Within DFT (r2SCAN), DyPdGe (Imm2) (remark: metallic, and in good metals electrons carry most of the heat) is found to have a B/G of 2.14, a longitudinal wave velocity of 4.24 km/s, a speed of sound (transverse waves) of 2.27 km/s, an average sound velocity of 2.54 km/s, a T$_{D}$ of 282 K and an amorphous limit of the lattice thermal conductivity of 0.68 W/mK.